Computed values

crystal  symmetry  method  ε$_2$^inter(0.5 eV)  ε$_2$^inter(0.75 eV)  ε$_2$^inter(1 eV)  ε$_2$^inter(1.25 eV)  ε$_2$^inter(1.5 eV)  ε$_2$^inter(2 eV)
AgScTe2O8  Cmmm  r²SCAN  0.66  0.81  2.2  3.4  3.1  2.2